Calculated properties

Formula  Space group  Theory  Reflectance at a wavelength of 450 nm [%]  Reflectance at a wavelength of 550 nm [%]  Reflectance at a wavelength of 633 nm [%]  Reflectance at a wavelength of 650 nm [%]
AcMg2Pt  Cmcm  r²SCAN  58  59  57  57
CaAu5  F-43m  r²SCAN  58  54  62  63
La4IrSn3  Pmm2  r²SCAN  45  44  46  46
CaHgSn  P6_3mc  r²SCAN  66  65  60  58
SrIrIn3Ga  Pmma  r²SCAN  56  59  60  60
Y2ZrRh2  Immm  r²SCAN  52  54  56  56
YNiPdSn  F-43m  r²SCAN  34  57  57  57
HfZrP  Pnma  r²SCAN  46  50  52  53
La2Pd5Cu2In  P4/mbm  r²SCAN  51  54  55  56
RuIr5Ga6  Immm  r²SCAN  44  46  47  48
Ba2Pt6CuSi  R-3m  r²SCAN  52  52  54  54
SrScPd  P4/nmm  r²SCAN  37  51  61  60
Y2Mg3Ag2  C2/m  r²SCAN  60  61  65  66
Sc8RhIn3  P6_3mc  r²SCAN  45  51  54  53
NbGeSb  P4/nmm  r²SCAN  54  50  49  49
LaRuCuGa2  P4/nmm  r²SCAN  49  57  62  63
Ra3Mg2Sb4  C2/m  r²SCAN+rVV10  40  36  34  34
ZrCuAu  P-6m2  r²SCAN  56  60  58  59
Y2Rh6P  Fm-3m  r²SCAN  48  61  57  56
MoFe4Rh  F-43m  r²SCAN  62  62  65  64
Ho4Co3Ga16  P4/mmm  r²SCAN  57  57  58  58